DFT results

BaMg2OsH8 (P42/mmc) / r²SCAN / electric field gradient V_zz at Ba -8.50 ×10²¹ V/m² / quadrupole asymmetry parameter for barium 0.10 / Ba NQCC (absolute value) 48.5 MHz / position of the highest-frequency peak in the barium NQR spectrum 24.3 MHz / electric field gradient V_zz at Mg 1.45 ×10²¹ V/m² / quadrupole asymmetry parameter for magnesium 0.37